Formula; Space group; Functional; Onset of direct absorption at 1 per μm [eV]; Calculated onset above band gap [eV]; Onset of direct absorption at 10 per μm [eV]; Direct absorption at 589 nm [per μm]; Efficiency of an ideal solar cell 0.5 μm thick by direct absorption [%]
C22H36CoN6O12; P-1, #2; r2SCAN+rVV10 shifted to the HSE06 gap; 4.32; 0.37; 5.56; 0.00; 0.0